First-principles data

Formula	Symmetry	System	experiment	Method	Remark	Result
PbSiCTe	R3m	nanosheet, 2 layers	-	HSE06@PBE	-	calculated smallest direct gap 0.979 eV
Ga₂Li₂Te₃	C2/m	-	-	r²SCAN+D4	-	heat of formation -0.7 eV atom⁻¹
Au₂Sc	I4/mmm	-	-	r²SCAN	-	average volume per atom 18 A^3/atom
rock salt scandium monosulfide(110) surface	Fm3̄m	9.1 Å film	-	DFT-LDA	doubtful: it includes the strain energy of another functional's geometry	γ_surf 1.3 J m⁻²
OsMgB₄	Pbam	-	-	r²SCAN	-	heat of formation -0.2 eV atom⁻¹
Tl4BaSBr4	I4/m	-	-	r²SCAN	-	calculated band gap 2.7 eV
Li2SiF6	P-31m	-	-	r²SCAN, of the electrons alone, at long wavelengths	-	refractive index (RI) 1.414; birefringence 0.001
MnSnF6	Fm-3m	-	-	r²SCAN	-	calculated band gap 2.1 eV
Al₂NiMg₂Y	Cmcm	-	-	GGA-PBE	-	calculated density 3.57 g/cm3; energy above the lowest-energy combination of other phases -5 meV per atom; E_coh per atom 3.58 eV atom⁻¹; total DOS at the Fermi energy 0.36 per eV per atom
CoBO3	C2/c	-	-	r²SCAN	-	average volume per atom 7 A^3/atom
Ba3O(OH)4	P-3m1	-	-	at 0 K, the Pockels tensor	-	largest linear electro-optic coefficient at constant strain 0.00 pm/V; clamped (n³r/ε)_max with ε along the field 0.00 pm/V; largest product of refractive index cubed and clamped Pockels coefficient 0.00 pm/V
fcc technetium	-	-	Tc (hcp, P63/mmc): shear modulus = 123 GPa (polycrystal, 298 K), Young's modulus = 322 GPa	GGA-PBEsol	-	density of electronic states g(E) within roughly 0.2 eV on either side of the Fermi level 1.084 states/eV per atom; average electron speed at the Fermi level 6.930 10⁵ m/s; G_Hill 151.5 GPa; Hill-averaged Young's modulus 393.5 GPa; elastic stiffness c11 471.8 GPa; elastic stiffness c12 251.9 GPa
Na2CoFe2O5	P21	-	-	r²SCAN	-	calculated density 3.79 g/cm3; energy above the lowest-energy combination of other phases 55 meV per atom; E_coh per atom 4.66 eV atom⁻¹
CdS	P63mc	-	CdS (greenockite, P63mc): thermal conductivity = 14 W/(m K) (in the basal plane); CdS (phase not stated): thermal conductivity = 0.2 W/(cm K) (along c, 300 K, lattice part); CdS (wurtzite, P63mc): thermal conductivity = 0.16 W/(cm K), or 16 W/(m K) (298 K)	GGA-PBEsol	-	wavenumber of the lowest-lying optical phonon at the Brillouin zone centre (negative if imaginary) 36.67 cm^-1; orientation-averaged phonon thermal conductivity at 300 K 11.64 W/(m·K); lattice contribution to the thermal conductivity normal to the c axis at 300 K 11.86 W/(m·K); κph ∥ c at 300 K 11.18 W/(m·K); average lattice thermal conductivity of the isotopically pure crystal at 300 K 12.20 W/(m·K)
Zn2GeS4	I-4	temperature: 300, carriers: holes, doping: 19	-	r²SCAN's bands with HSE06's correction to the gap (with spin-orbit coupling)	-	calculated Eg (with SOC) 3.08 eV
SrBiSbO6	P312	at 10 GPa	-	GGA-PBEsol	-	wavenumber of the lowest-lying optical phonon at the Brillouin zone centre (negative if imaginary) 87.39 cm^-1; average high-frequency dielectric constant 4.072; polarization-averaged long-wavelength refractive index 2.018; Δn (ne − no) -0.238
3C-SiC	F-43m	-	electron mass = 0.31 m_e (zincblende)	GGA-PBE	-	me* 0.29 m0
VO₂ (vanadium dioxide)	P6₃/m	-	VO2 (monoclinic, P21/c): density = 4.65 g/cm³ (X-ray density)	r²SCAN+U	-	calculated density 2.27 g/cm3
SrWO₄ (strontium tungstate)	I4₁/a	on the lattice of CaWO4	-	GGA-PBE	-	calculated smallest direct gap 4.270 eV
Cr₂ZnMgO₈	P2	-	-	GGA-PBE	-	average distance from the Cr site to its 6 nearest neighbors 1.867 angstrom
BaB₂O₃F₂	P2₁	-	-	GGA-PBE	-	calculated Eg (direct) 6.93 eV
ZrGeSb	P4/nmm	-	-	r²SCAN	-	calculated band gap 0.0 eV
cubic indium phosphide	F4̄3m	+2% biaxial strain in the (111) plane	-	GFN1-xTB (tight binding)	-	E_strain 7.865 meV per atom; mean in-plane stress (negative in compression) 2.334 GPa
PdZr₃	I4̄2m	-	-	r²SCAN	-	heat of formation -0.3 eV atom⁻¹